DFT results

According to r2SCAN meta-GGA, trigonal BaCuK7Na (P-3m1) has a conventional cell volume of 1260 Å³, a number of formula units Z of 2 and a volume per atom of 62.99 Å³.
According to GGA-PBEsol, HgIn4As4S (R3m) has a conventional cell volume (hexagonal axes) of 833.1 Å³ and a number of formula units Z of 3.
According to r2SCAN meta-GGA, orthorhombic Al3Cu2Hf3 (Cmcm) has a unit cell volume (32 atoms) of 542.4 Å³.
According to r2SCAN+rVV10, monoclinic Br6Ca2Sr (C2/m) has a cell volume V (18 atoms) of 605.0 Å³ and a volume per atom of 33.61 Å³.
According to r2SCAN meta-GGA, cubic Cu3HMg (Pm-3m) has a volume of the conventional unit cell of 54.80 Å³, a number of formula units Z of 1 and a volume per atom of 10.96 Å³.
According to r2SCAN meta-GGA, orthorhombic Cu2La3Si4Zn2 (Immm) has a unit cell volume of 438.5 Å³ and a number of formula units Z of 2.
According to r2SCAN+rVV10, Y8ZnGe3Te4 (R-3m) has a volume of the unit cell (hexagonal axes, Z = 3) of 1311 Å³.
At the GFN1-xTB (tight binding) level, zinc-blende AlP shows a unit-cell volume (8 atoms) of 171.9 Å³ and a volume per atom of 21.49 Å³.
According to MS1, cubic Au3V (Pm-3m) has a unit cell volume of 67.23 Å³, a number of formula units Z of 1 and a volume per atom of 16.81 Å³.
At the r2SCAN meta-GGA level, monoclinic AlBeCuMgS4 (Pc) shows a volume of the unit cell of 292.8 Å³, a number of atoms in the cell of 16 and a volume per atom of 18.30 Å³.
At the r2SCAN+rVV10 level, monoclinic Cl2H6Mg3O6Pd (C2/m) shows a conventional cell volume (Z = 2) of 400.3 Å³.
According to PET-OMAD-S (machine-learned potential), cubic Pb3Sr (Pm-3m) has a unit cell volume of 120.8 Å³ and a number of atoms in the cell of 4.